Simulation summary

When the Ga0.4375In0.5625As/In0.75Al0.25As0.625P0.375 heterojunction, (001) orientation, at the in-plane lattice constant of InAs is calculated with HSE06 + SOC, the electron barrier from the first layer into the second is 0.417 eV, the hole barrier from the first layer into the second is 0.273 eV, the calculated first layer's gap is 0.208 eV and the calculated second layer's gap is 0.897 eV.
We ran HSE06 + SOC on the InAs/In0.75Al0.0625Ga0.1875As0.875Sb0.125 heterojunction, (001) orientation, at the in-plane lattice constant of InAs and found that its electron barrier from the first layer into the second is 0.0888 eV, its hole barrier from the first layer into the second is -0.118 eV, its calculated first layer's gap is 0.300 eV and its calculated second layer's gap is 0.271 eV.
When the AlP0.625As0.375/GaP0.625As0.375 heterojunction, (001) orientation, at the in-plane lattice constant of GaP is calculated with HSE06 + SOC, the electron barrier from the first layer into the second is 0.574 eV, the hole barrier from the first layer into the second is -0.589 eV, the calculated first layer's gap is 1.90 eV and the calculated second layer's gap is 1.89 eV.
We ran a dielectric-dependent hybrid + SOC on the SrGe0.25Sn0.75O3/CaTiO3 heterojunction, (001) orientation, at the in-plane lattice constant of SrTiO3 (remark: this method failed a lab check: barrier for electrons) and found that its electron barrier from the first layer into the second is 0.290 eV.